DFT results

## Ti2Pd2AlSb (I-42d, #122), tellurium replacing antimony
r²SCAN with HSE06 band edges results
remark: further charges may be stable
transition level ε(+/0) measured from the VBM: 0.85 eV
transition level ε(+/0) measured down from the CBM: 0.02 eV

## CaY5In6 (Immm, #71)
r²SCAN results
Y–In nearest-neighbor distance: 3.23 angstrom
Ca–In nearest-neighbor distance: 3.29 angstrom

## Hf2Zr2C3 (C2/m, #12)
r²SCAN results
Hf–C nearest-neighbor distance: 2.23 angstrom
Zr–C nearest-neighbor distance: 2.30 angstrom

## Rh4Zn3As (Im-3m, #229)
r²SCAN+rVV10 results
formation energy from the elements: -0.49 eV atom⁻¹

## amorphous Mo44B26Zn18Al12
r²SCAN results
remark: a learned potential made the glass
density: 7.669 g/cm^3
average coordination number Z: 11.55
average bond length: 2.621 angstrom
formation energy: 0.009 eV atom⁻¹

## Bi3TeS2 (P-3m1, #164)
r²SCAN+rVV10 results
density: 7.54 g/cm^3
energy relative to the most stable decomposition products: 36 meV/atom
atomization energy per atom: 3.01 eV atom⁻¹
total DOS at the Fermi energy: 0.04 per eV per atom

## KInP (P-1, #2)
AFQMC results
atomization energy per atom: 2.801 eV atom⁻¹

## Ag3CuIn2 (Pm), +2.25% shear strain between [001] and [010]
r²SCAN results
lowest zone-center optical phonon frequency (negative if imaginary): 56.06 cm⁻¹